Calculated properties

At the a calculation of effective masses (r2SCAN on HSE06's structure, without spin-orbit coupling) level, ordered MgSe₀.₂S₀.₈ (I4/mmm) shows a DOS effective mass of electrons m_de of 0.72 m_e, a hole density-of-states effective mass of 3.10 m_e, a ⟨m_h*⟩ of 1.03 m_e, a smallest splitting between the lowest and next conduction bands near the conduction band minimum of 0.19 eV, an effective electron mass m_n* in the direction of lowest mass of 0.36 m_e and a heaviest principal electron mass of 0.37 m_e.